First-principles data

tetragonal LiYO2 in I41/amd
functional: r2SCAN+rVV10
net magnetic moment: 0.00 μB/formula unit

Pm5Ag3 in No. 123
functional: r²SCAN
remark: 4f moments left out
net magnetic moment: 0.00 μB/formula unit

RbCrSe2 in No. 160
functional: SCAN+rVV10
net magnetic moment: 3.0 μB/formula unit

ErNiGa5 in P4/mmm
functional: GGA-PBEsol
remark: another spin order may be lower
net magnetic moment: 2.34 μB/formula unit

Sr2NbVO7 in No. 36
functional: r²SCAN
net magnetic moment: 0.00 μB/formula unit

VRh2Be in No. 225
functional: GGA-PBEsol
net magnetic moment: 0.00 μB/formula unit

AgLaF4 in I4/mcm
functional: r²SCAN
net magnetic moment: 0.00 μB/formula unit

AgFe2SbTe4 in No. 5
functional: r²SCAN
remark: another spin order may be lower
net magnetic moment: 7.60 μB/formula unit